Simulation summary

- FeRu3 in P63/mmc: r2SCAN net moment m per formula unit 0.99 μB
- Al1 Cr1 N5 Sc3 in P3m1, No. 156: r2SCAN total spin moment 0.00 μB/formula unit
- Lu2 Ni1 Sb4 in P-4m2, No. 115: r2SCAN total magnetic moment per formula unit 0.00 μB
- Hf1 Lu1 Ni4 in F-43m, No. 216: r2SCAN magnetic moment 0.00 μB/formula unit
- La2 Pd5 Si2 in P4/mmm, No. 123: r2SCAN magnetic moment 0.00 μB/formula unit
- As1 Cs1 Mo1 O6 in Pnma, No. 62: r2SCAN total magnetic moment 0.00 μB/formula unit
- Rh1 Si3 Tb1 in I4mm, No. 107: r2SCAN (remark: 4f moments left out) magnetic moment 0.00 μB per formula unit
- zinc tantalate in R3, No. 146: HSEsol net magnetic moment 0.00 μB/formula unit
- Li1 Mn1 Pd2 in Fm-3m, No. 225: r2SCAN total magnetic moment 4.6 μB/formula unit
- Fe3 Ga1 O6 in Pna21, No. 33: r²SCAN+U magnetic moment 0.00 μB per formula unit
- Ga3 Os1 Y2 in Cm, No. 8: r2SCAN total magnetic moment per formula unit 0.00 μB
- VSbO5 in P21/c: r2SCAN net magnetic moment 0.00 μB/formula unit
- Al1 Cu2 Ga1 O4 in R-3m, No. 166: r2SCAN total magnetic moment 0.00 μB per formula unit
- Cu1 Mn1 Na1 Te2 in P63/mmc, No. 194: r2SCAN total magnetic moment 0.00 μB/formula unit
- Cs2LiScI6 in P-3m1: r²SCAN+rVV10 magnetic moment 0.00 μB/formula unit
- P1 Re1 S1 in Pmn21, No. 31: vdW-DF3-opt2 total spin moment 0.00 μB/formula unit
- Ba8 Ca4 Ru4 Sb13 in P-1, No. 2: r2SCAN total magnetic moment 0.00 μB/formula unit
- Bi1 O3 Y1 in R3c, No. 161: r²SCANh net moment m per formula unit 0.00 μB
- S2 Sb2 Se1 in Pnma, No. 62: r²SCAN+rVV10 magnetic moment 0.00 μB/formula unit
- Al4 Co4 Ir2 Ni1 Pt1 Ti4 in I-42m, No. 121: r2SCAN (remark: another spin order may be lower) magnetic moment 6.00 μB per formula unit
- In1 Na1 Se2 in R-3m, No. 166: HSE06 total spin moment 0.00 μB/formula unit
- Be1 F6 Th1 in Fm-3m, No. 225: r²SCAN0 net moment 0.00 μB/formula unit
- YNMO in P-6m2, No. 187: PBEsol (remark: another spin order may be lower) total magnetization 3.76 μB per formula unit
- Lu2 Ni1 O4 in Pnma, No. 62: r²SCAN+U (remark: the magnetic order is undecided) magnetic moment 2.00 μB per formula unit
- Y2W3O12 in C2/c: r²SCAN+U net moment per formula unit 0.00 μB
- Ni1 Sb4 Sr3 Zn2 in Pma2, No. 28: r2SCAN total magnetic moment per formula unit 0.00 μB
- Ce3Sc4N8 in R-3m: r2SCAN total magnetization 0.00 μB per formula unit
- Mn6 N1 P2 in C2/m, No. 12: PBEsol net moment per formula unit 0.00 μB
- Co3 Fe4 Ni1 in Im-3m, No. 229: LDA total spin moment 16.50 μB/formula unit
- Bi1 Sb1 U1 in P4/nmm, No. 129: HLE17 (remark: other calculations of this phase find no net moment) net moment per formula unit 3.20 μB
- cubic Rb3Sb in Fm-3m: r2SCAN net moment m per formula unit 0.00 μB
- andradite (Ca3Fe2Si3O12): vdW-DF2 (remark: in its own antiferromagnetic order) net moment per formula unit 0.00 μB